CuS2F in C2221
functional: HSE06 + spin-orbit coupling
undoped conductivity over relaxation time (c, 300 K): 58 ×10¹⁸ per Ω m s
undoped conductivity over relaxation time (c, 600 K): 59 ×10¹⁸ per Ω m s
undoped conductivity over relaxation time (c, 900 K): 60 ×10¹⁸ per Ω m s